First-principles data

Task: estimate the DFT-r2SCAN result for La2AgZn3 (No. 69).
Answer: volume per atom 23.1 Å^3/atom

Q: What does r2SCAN+U give for inverse spinel NFO (No. 91)?
A: The volume per atom is 10.4 Å^3/atom.

Task: estimate the DFT-PBEsol result for MoAgPt (I4mm).
Answer: volume per atom 15.5 Å^3/atom

Q: What does MS0 give for kesterite-type Cu2ZnSiTe4?
A: The volume per atom is 26.0 Å^3/atom.

Q: What does DFT-r2SCAN give for Mg3PtGa3 (No. 12)?
A: The volume per atom is 18.1 Å^3/atom.

Task: estimate the DFT-r2SCAN result for La2NiPt3Sn4 (No. 115).
Answer: volume per atom 22.3 Å^3/atom

Task: estimate the optB86b-vdW result for scandium nickel borocarbide (No. 139).
Answer: volume per atom 10.1 Å^3/atom

Task: estimate the DFT-PBEsol result for ScHfCoZn (No. 99) (ferromagnetic order).
Answer: volume per atom 16.3 Å^3/atom